r²SCAN with HSE06 band edges run on Ag₂HgSiS₄ (space group Pmn2₁, No. 31), vacancy on the Ag sublattice (V_{Ag}), in the growth environment that most promotes this defect finished: formation energy with Fermi level at valence band top (charge +1) = 0.81 eV, formation energy with Fermi level at valence band top (charge 0) = 0.86 eV, formation energy with Fermi level at valence band top (charge -1) = 0.93 eV
r²SCAN+U+rVV10 run on layered double perovskite Cs₄Bi₂MnCl₁₂ finished: formation energy = -1.79 eV/atom